Simulation summary

DFT (r2SCAN) run on Ca3Lu4O9 (space group R3, No. 146) finished: electronic permittivity = 3.71, ionic permittivity = 12.2, refractive index = 1.93, birefringence = 0.015, reflectance below the gap = 0.100, electronic polarisability = 26.1 Å³ per formula unit
rVV10 run on ordered BiSeI0.5Br0.5 (space group Pm, No. 6), uniaxially strained by +1.6% along [001] finished: lowest optical phonon at the zone centre (negative if imaginary) = 37.34 cm⁻¹